Simulation summary

PBEsol+DMFT at 600 K with a fixed double counting predicts that Ga₇Pd₂Fe [I4/mmm] (double counting: fixed, bands: pbesol, kelvin: 600) has a magnetic-ion contribution to the states at the poorer edge of the DMFT gap (0 if there is no gap or a wide band sets it) of 0.00 %.